DFT-PBEsol gives In5Te2Se2S (R3m) a cell volume V (hexagonal axes, 30 atoms) of 775.5 Å³.
DFT-PBE gives Zr6Co6Ni17 (Fm-3m, No. 225) a cell volume V (116 atoms) of 1503 Å³.
r2SCAN+U gives TlAgNpCl6 (P-31c) a cell volume V (Z = 2) of 584.1 Å³.
DFT-r2SCAN gives ordered Zr0.5Ti0.5O2 (P21212, No. 18) a cell volume V of 136.4 Å³ and a number of atoms in the cell of 12.
DFT-PBEsol predicts that Ba3Sr3P3ICl2 (Cm, No. 8) has a cell volume V of 794.1 Å³ and a number of formula units Z of 2.
DFT-PBE predicts that Cd2MnS2Se (P3m1, No. 156) (remark: not the ground state) has a cell volume V (Z = 1) of 155.3 Å³.
LAK gives fcc columbium a cell volume V (4 atoms) of 79.93 Å³.
r2SCAN+D4 predicts that Li4OI2 (I4/mmm, No. 139) has a cell volume V of 259.7 Å³ and a number of formula units Z of 2.